Simulation summary

Within a calculation of effective masses (r2SCAN on HSE06's structure, without spin-orbit coupling), Hf3SnO8 [P2] is found to have a splitting between the spin-up and spin-down conduction band minima of 0.00 eV, a CB to CB+1 separation ΔE at the CBM k-point of 1.12 eV, a minimum splitting between the top two valence bands near the VBM of 0.02 eV, a smallest principal effective mass of holes of 2.01 m0, a maximum eigenvalue of the hole effective-mass tensor of 6.39 m0 and a splitting between the spin-up and spin-down valence band maxima of 0.00 eV.